Simulation summary

| Crystal | Symmetry | System | Functional | d$_{max}$ from Rb to its first coordination shell [Å] | Strain component in the direction normal to (001) [%] |
|---|---|---|---|---|---|
| orthorhombic RbSc$_2$Cl$_7$ | Cmmm | (001) plane strained biaxially by +1.5% | DFT-r2SCAN | 3.496 | -0.434 |